Simulation summary

| formula | symmetry | method | result |
|---|---|---|---|
| In1 Na1 O2 | R-3m, #166 | PET-OMAD-S (machine-learned potential) | lowest optical phonon at the zone centre (negative if imaginary) 143.0 cm⁻¹; mean linear thermal expansion coefficient at 300 K 14.13 10⁻⁶/K; thermal expansion coefficient across the c axis at 300 K 14.66 10⁻⁶/K; thermal expansion coefficient along the c axis at 300 K 13.07 10⁻⁶/K; mean Grüneisen parameter at 300 K 1.352; heat capacity at constant pressure at 300 K 85.72 J/(mol K) |
| ilmenite CdSnO3 | - | PET-OMAD-S (machine-learned potential) | lowest optical phonon at the zone centre (negative if imaginary) 100.8 cm⁻¹; mean linear thermal expansion coefficient at 300 K 9.052 10⁻⁶/K; mean Grüneisen parameter at 300 K 1.410; heat capacity at constant pressure at 300 K 101.75 J/(mol K); entropy at 298.15 K 112.85 J/(mol K) |
| C2 Mo1 Zr1 | P-6m2, #187 | PBEsol | lowest optical phonon at the zone centre (negative if imaginary) 185.7 cm⁻¹; mean linear thermal expansion coefficient at 300 K 5.061 10⁻⁶/K; thermal expansion coefficient across the c axis at 300 K 5.189 10⁻⁶/K; thermal expansion coefficient along the c axis at 300 K 4.805 10⁻⁶/K; mean Grüneisen parameter at 300 K 1.652; heat capacity at constant pressure at 300 K 73.12 J/(mol K) |
| A15 Mo3Ge | - | PET-OMAD-S (machine-learned potential) | lowest optical phonon at the zone centre (negative if imaginary) 135.6 cm⁻¹; mean linear thermal expansion coefficient at 300 K 6.378 10⁻⁶/K; mean Grüneisen parameter at 300 K 1.721; heat capacity at constant pressure at 300 K 93.20 J/(mol K); entropy at 298.15 K 112.92 J/(mol K) |